r2SCAN+rVV10 predicts that P6422 TaSi2(10-11) on R-3c GaF3(01-12), fit 2 (remark: this method failed a lab check: work of separation) has a work of separation of 1.02 J/m².

r2SCAN+rVV10 predicts that In (101) bonded to TaSi₂ (101̄1) (C40 type) has a work of separation of 1.71 J/m², a work of adhesion (at most twice the metal's surface energy) of 1.03 J/m², a contact angle of 0 degrees and a spacing of 1.73 Å.